zinc oxide, nitrogen dopant on an oxygen site; HSE06 (remark: shallow levels aren't counted); lowest stable charge state q_min: -1 e
β-Ga2O3 in C2/m, Ge on Ga's site next to N on O's site; HSE06 (remark: shallow levels aren't counted); lowest stable charge state q_min: 0 e
zinc-blende InP in F-43m, Zn on In's site next to a vacancy of In; HSE06 (remark: Zn_In–v_In can rearrange into a lower defect; shallow levels aren't counted); lowest stable charge state q_min: -3 e
baddeleyite (zirconia), complex formed by a nitrogen dopant on an oxygen site and a tantalum dopant on a zirconium site; HSE06 (remark: shallow levels aren't counted); lowest stable charge state q_min: -1 e
cadmium telluride, cadmium divacancy; HSE06 (remark: v_Cd–v_Cd can rearrange into a lower defect; shallow levels aren't counted); lowest stable charge state q_min: -3 e